{"formula": "PuGa4", "sg": "Imma", "xc": "DFT-r2SCAN", "unit cell volume [Å³]": 377.2, "number of atoms in the cell": 20}
{"formula": "cesium actinium palladium oxide CsAcPdO3", "sg": "C2/m", "xc": "DFT-r2SCAN", "unit cell volume [Å³]": 453.8, "number of formula units Z": 4}
{"formula": "rock-salt TaC", "sg": "Fm-3m", "xc": "DFT-PBE", "unit cell volume [Å³]": 89.85, "number of atoms in the cell": 8}
{"formula": "yttrium scandium aluminum nitride YSc3AlN5", "sg": "R3m", "xc": "MACE-MPA-0+D3(BJ) (machine-learned potential)", "cell volume (hexagonal axes, Z = 3) [Å³]": 337.4}
{"formula": "TaS2", "sg": "R-3m", "xc": "r²SCAN+D3(BJ)", "conventional cell volume (hexagonal axes, Z = 6) [Å³]": 351.4}
{"formula": "InGa5PAs5", "sg": "P1", "xc": "DFT-r2SCAN", "volume of the conventional unit cell (12 atoms) [Å³]": 278.2}
{"formula": "HfMnNi6 intermetallic", "sg": "P63/mmc", "xc": "DFT-r2SCAN", "volume of the conventional unit cell (16 atoms) [Å³]": 190.9}
{"formula": "C6Al2Cl10N2S4", "sg": "P-1", "xc": "HSE06+D3", "volume of the unit cell [Å³]": 553.6, "number of atoms in the cell": 24}
{"formula": "CuAu-type GaInAs2", "xc": "PET-MAD-S 1.6 (machine-learned potential)", "unit cell volume [Å³]": 102.3, "number of formula units Z": 1}
{"formula": "Fr4TlIBr4", "sg": "P4mm", "xc": "r²SCAN+rVV10", "cell volume (10 atoms) [Å³]": 401.3}
{"formula": "Mg4NiMn3O8", "sg": "R-3m", "xc": "r²SCAN+U", "volume of the unit cell (hexagonal axes, 48 atoms) [Å³]": 476.2}
{"formula": "lithium titanium oxide Li2Ti4O9", "sg": "P-3c1", "xc": "DFT-HSE06", "cell volume [Å³]": 299.7, "number of atoms in the cell": 30, "volume per atom [Å³]": 9.990}
{"formula": "zinc gallium zirconium nitride ZnGa2ZrN4", "sg": "R3m", "xc": "r²SCAN+rVV10", "unit-cell volume (hexagonal axes) [Å³]": 282.5, "number of formula units Z": 3}
{"formula": "Cr2Ir5Au intermetallic", "sg": "I4/mmm", "xc": "MACE-MPA-0 (machine-learned potential)", "conventional cell volume (16 atoms) [Å³]": 230.4, "volume per atom [Å³]": 14.40}
{"formula": "SrNd2Ga2O7", "sg": "P1", "xc": "DFT-r2SCAN", "unit cell volume [Å³]": 299.0, "number of atoms in the cell": 24, "volume per atom [Å³]": 12.46}
{"formula": "cesium rubidium telluride Cs3RbTe2", "sg": "P-4m2", "xc": "DFT (LDA)", "unit cell volume [Å³]": 313.3, "number of atoms in the cell": 6, "volume per atom [Å³]": 52.21}